compound & symmetry & functional & result \\
\hline
NpNiAgO$_{6}$ & P$\bar{3}$1c, No. 163 & r²SCAN+U & volume of the unit cell 219.4 Å³; number of atoms in the cell 18 \\
BiSiS$_{3}$ & R$\bar{3}$, No. 148 & r²SCAN+rVV10 & unit cell volume (hexagonal axes, Z = 6) 729.3 Å³; volume per atom 24.31 Å³ \\